Q: What does r2SCAN+rVV10 give for K₂Ta₃Cl₉ (potassium tantalum chloride) in C2/m?
A: The energy separation between the two highest valence bands is 1.02 eV.

Q: What does PBEsol give for Hf₅Ge₃ (hafnium germanide) in P6₃/mcm (at 16 GPa)?
A: The density of states within about 0.4 eV of the Fermi energy is 0.439 states/eV per atom.

Q: What does r2SCAN give for Y₂BiRuO₈ (yttrium bismuth ruthenium oxide) in Cmmm?
A: The electron effective mass m* is 6.60 m_0.

Task: estimate the PBEsol+DMFT result for TiCoSi (titanium cobalt silicide) in Pnma.
Answer: highest long-lived on-site d-electron moment in the paramagnetic (PM) phase 0.149 Bohr magnetons, largest instantaneous d-electron local moment 1.615 Bohr magnetons and quasiparticle mass enhancement factor m*/mb 1.255